| crystal | space group | functional | volume of the conventional unit cell [Å³] | number of atoms in the cell | volume per atom [Å³] |
|---|---|---|---|---|---|
| Sr2TiSnO6 | P4/mmm | rigid-ion Morse (force field) | 127.5 | 10 | 12.75 |